Co5FeS8 in F-43m, at 300 K
functional: DFT-r2SCAN
κ_L: 21 W/mK
lattice thermal conductivity without isotope scattering: 21 W/mK
lattice thermal conductivity including grain-boundary scattering (100 nm grains): 9.8 W/mK
lattice thermal diffusivity (D_lat): 9.1 mm²/s
isochoric heat capacity per unit volume: 2.35 MJ/(m³ K)
anharmonic phonon linewidth as a percentage of phonon frequency (weighted by heat capacity): 0.52

Ti3NbV2(PO4)6 in R3, #146
functional: r2SCAN+U
mean Bader basin volume V_Bader of Ti: 8.0 Å3
mean Bader basin volume V_Bader of Nb: 9.1 Å3
mean Bader basin volume V_Bader of V: 12.0 Å3
mean Bader basin volume V_Bader of P: 2.8 Å3
mean Bader basin volume V_Bader of O: 15.5 Å3

Mn(H2PO4)2·2H2O in P21/c, #14, (100) surface, terminated by 2 H (out of H2O), with half a plane of O, H, O (out of H2O) and HO2 beneath
functional: r2SCAN+U+rVV10
surface energy per unit area: 0.36 J/m2

MgNb5Ru6 in Immm, #71, 99Ru Mössbauer effect
functional: DFT-r2SCAN
mean isomer shift δ with respect to metallic ruthenium: -0.03 mm/s

wurtzite gallium nitride, C_Ga–Cd_Ga center
functional: DFT-HSE06
pairing energy (E_F at the VBM, positive if bound): 1.32 eV
pairing energy (E_F at midgap, positive if bound): 1.01 eV
pairing energy (E_F at the CBM, positive if bound): 1.01 eV
pairing energy (neutral defects, positive if bound): 3.74 eV

Au3AsS4 in Pmn21, #31
functional: r2SCAN-L
remark: doubtful: the gap is so narrow that the bands may be inverted
electron effective mass: 0.95 m0

Pb6S2SeTe3 in C2/m, #12, (010) surface, 13.2 Å slab
functional: DFT (LDA)
remark: doubtful: it includes the strain energy of another functional's geometry
surface energy per unit area: 0.43 J/m2

FrH2Cl in Pmmn
functional: r2SCAN+rVV10
hole effective mass along [010]: 1.4 m0
hole mass along the a-axis: 1.4 m0
hole effective mass along [001]: 15 m0

CaCdSn2Se4 in P2/m, #10, Vac_Sn center, 1f (0, 0.5, 0.5), growth limit minimizing the defect's ΔH_f
functional: r2SCAN+rVV10 with HSE06 band edges
remark: Its formation energy is below zero at every Fermi level, so either the crystal takes up this defect in bulk, or a competing phase that would limit it isn't listed
formation energy (E_F = E_g/2): -0.51 eV

Fe2RhPt in P4/mmm, (100) surface, ending in FePt over FeRh
functional: DFT-r2SCAN
workfunction: 4.75 eV

C4H5CdN2O4P in P21/c, #14
functional: r2SCAN+rVV10
energy above the ground-state hull: 209 meV/atom
cohesive energy: 4.75 eV/atom
density ρ: 2.65 g/cc

CaAgAlF6 in P-31c, #163, hole transport
functional: HSE06 with spin–orbit coupling
remark: The holes are so heavy that they may hop rather than move in bands, which the calculation assumes
thermopower at 900 K for a doping level of 1e+18 cm⁻³: 870 μV K⁻¹
thermopower at 900 K for a doping level of 1e+19 cm⁻³: 672 μV K⁻¹
thermopower at 900 K for a doping level of 1e+20 cm⁻³: 473 μV K⁻¹
thermopower at 900 K for a doping level of 1e+21 cm⁻³: 273 μV K⁻¹

Sr4AgIn3 in P4/mmm, #123
functional: DFT-r2SCAN
real part of the dielectric constant at a wavelength of 633 nm: -7.5
imaginary permittivity ε″ at 633 nm: 8.9

TaCoB in Pmmn, #59
functional: DFT-r2SCAN
Ta 5d partial density of states at the Fermi level per eV per Ta atom: 0.28
Co 3d partial density of states at the Fermi level per eV per Co atom: 0.43
B 2p partial density of states at the Fermi level per eV per B atom: 0.11

NdGdH2Cl4 in P-6m2, #187
functional: r2SCAN+rVV10
remark: 4f levels left out
energy above the ground-state hull: 4 meV/atom
density ρ: 4.46 g/cc
net magnetic moment excluding Nd 4f moments: 0.00 μB per formula unit

ZrSiC2 in P3m1, #156
functional: DFT-r2SCAN
calculated band gap: 0.61 eV

MgPdPt6 in P4/mmm
functional: DFT-r2SCAN
reflectance at a wavelength of 450 nm: 65 %
reflectance at a wavelength of 550 nm: 72 %
reflectance at a wavelength of 633 nm: 74 %
reflectance at a wavelength of 650 nm: 75 %

amorphous In0.82Zn0.12Si0.06O1.47
functional: r2SCAN with HSE06's shift
remark: a learned potential made the glass
index of refraction (n) for 633 nm light: 2.091

YLuS3 in Cmcm, #63, (110) surface, 7.1 Å slab
functional: r2SCAN+rVV10
surface electron affinity χ: 4.09 eV

Y3Co3In in Cmcm, #63, Ga_In center, sublattice concentration 1/6
functional: DFT-PBEsol
N(E) within ~0.4 eV of E_F: 0.938 states/eV per atom
spin polarization ratio near the Fermi energy: -8.10 %
total magnetic moment per cell: 4.874 μ_B
maximum local spin moment: 0.501 μ_B

FrV2SbO8 in P-3, #147
functional: DFT-r2SCAN
electron effective mass: 3.60 m0

C10H8BrN3O2 in P21/m, -1% biaxial strain in the (001) plane
functional: HSE06+D3(BJ)
calculated lowest direct band-gap energy E_dir: 3.308 eV

AgGe2As3 in Cc, holes
functional: HSE06 with spin–orbit coupling
maximum PF/τ at 300 K: 6.1 ×10¹⁰ W/(m K² s)
maximum PF/τ at 600 K: 14 ×10¹⁰ W/(m K² s)
maximum PF/τ at 900 K: 19 ×10¹⁰ W/(m K² s)

TaNbMoFe in F-43m, #216
functional: DFT-r2SCAN
bulk elastic modulus: 203 GPa

Ni2Fe3W(PO4)6 in R3, #146
functional: r2SCAN+U
electron effective mass: 18.00 m0

Sc4Rh2CuGa in R-3m
functional: DFT-r2SCAN
ħω_p: 4.34 eV
root mean square (RMS) electron velocity on the Fermi surface: 5.00 ×10⁵ m/s
λ × ρ_0: 13.8 ×10⁻¹⁶ Ω m²
minimum plasma frequency: 4.29 eV
largest principal plasma frequency: 4.37 eV
best-axis ρλ: 13.6 ×10⁻¹⁶ Ω m²

ordered K0.25Rb0.75SrBi in I4mm, #107, +3.6% biaxial strain parallel to (001)
functional: DFT-PBEsol
elastic strain energy: 6.654 meV/atom
average in-plane normal stress (+ tensile, − compressive): 0.599 GPa

Cs8AmO6 in R-3, #148
functional: r2SCAN+rVV10
energy above the ground-state hull: 37 meV/atom
cohesive energy: 3.34 eV/atom
density ρ: 5.72 g/cc
DFT+SOC formation energy: -1.629 eV/atom

ordered Mg0.5Cd0.5SiAs2 in I-4, #82
functional: r2SCAN with spin–orbit coupling
Seebeck coefficient along a at zero doping and T = 900 K: -407 μV K⁻¹
intrinsic Seebeck coefficient along the c axis at 900 K: -266 μV K⁻¹

TaGe2 deposited on In2AsP(001)
functional: r2SCAN with HSE06 band edges
remark: this method failed a lab check: a barrier's change between two contacts on one III–V crystal; this method failed a lab check: a barrier's change between two nitrides or other such compounds on Si or Ge
electron injection barrier: 0.01 eV
hole injection barrier: 0.74 eV

Na3SiO3(OH)·H2O in P21/c, #14
functional: DFT-r2SCAN
elastic stiffness C46: 3.2 GPa

Zr5Sb3N in P63/mcm, #193, (10-10) surface
functional: DFT-r2SCAN
remark: on (10−10), with the saddle 0.13 eV below the gas
r2SCAN E_act for surface dissociation of H2 (gas-phase initial state): 0 eV